{"compound": "HfNbS₂Te₂", "space_group": "P2/m", "system": "sheet, thickness 1 layer", "method": "PBEsol+DMFT", "electronic heat capacity coefficient γ [mJ/(mol K²)]": 13.422}
{"compound": "PtRhNi", "space_group": "P3m1", "method": "PBEsol+DMFT", "electronic heat capacity coefficient γ [mJ/(mol K²)]": 30.30}
{"compound": "TiAl₂", "space_group": "P2₁/m", "method": "PBEsol+DMFT", "electronic heat capacity coefficient γ [mJ/(mol K²)]": 6.279}
{"compound": "Zr5MoN6", "space_group": "P-3m1", "method": "PBEsol+DMFT", "electronic heat capacity coefficient γ [mJ/(mol K²)]": 13.96}
{"compound": "Mn₃CuAl₄", "space_group": "Pmmm", "method": "PBEsol+DMFT", "electronic heat capacity coefficient γ [mJ/(mol K²)]": 108.56}
{"compound": "WRu₅", "system": "(10-10) film, thickness ≈ 8 Å, indexed as {11-20} in the underlying hexagonal cell, Co substituted for the outermost Ru", "method": "PBEsol+DMFT", "electronic heat capacity coefficient γ [mJ/(mol K²)]": 71.94}
{"compound": "V₂FeRu", "space_group": "P4/mmm", "system": "(1+1) SL", "method": "PBEsol+DMFT", "electronic heat capacity coefficient γ [mJ/(mol K²)]": 41.40}
{"compound": "Ti₅Co₄Al", "space_group": "P4/mmm", "system": "-3% biaxial strain parallel to (110)", "method": "PBEsol+DMFT", "electronic heat capacity coefficient γ [mJ/(mol K²)]": 48.83}
{"compound": "Co3GaIn3", "space_group": "R-3m", "method": "PBEsol+DMFT", "electronic heat capacity coefficient γ [mJ/(mol K²)]": 25.907}
{"compound": "Rh6CoPt", "space_group": "Cmmm", "method": "PBEsol+DMFT", "electronic heat capacity coefficient γ [mJ/(mol K²)]": 50.200}
{"compound": "CMo₂", "space_group": "P3̄m1", "system": "+1.5% biaxial strain parallel to (101̄0)", "measured": "unstrained MoC0.5 (α-CMo2, orthorhombic, Pbcn): Sommerfeld coefficient = 3.41 mJ/(mol K²) (carbon ordered, low-temperature heat capacity)", "method": "PBEsol+DMFT", "electronic heat capacity coefficient γ [mJ/(mol K²)]": 3.774}
{"compound": "NbS", "space_group": "P6̄m2", "method": "PBEsol+DMFT", "electronic heat capacity coefficient γ [mJ/(mol K²)]": 3.650}
{"compound": "ScCo₂Mg", "space_group": "Cmcm", "method": "PBEsol+DMFT", "electronic heat capacity coefficient γ [mJ/(mol K²)]": 7.860}
{"compound": "InPd4Sb3", "space_group": "Imm2", "method": "PBEsol+DMFT", "electronic heat capacity coefficient γ [mJ/(mol K²)]": 7.072}
{"compound": "Pd₃Al₅", "space_group": "Pmmm", "system": "constrained to the Ag₃Al₅ lattice", "method": "PBEsol+DMFT", "electronic heat capacity coefficient γ [mJ/(mol K²)]": 6.848}
{"compound": "Ti₃Ge", "space_group": "Pm3̄n", "method": "PBEsol+DMFT", "electronic heat capacity coefficient γ [mJ/(mol K²)]": 18.016}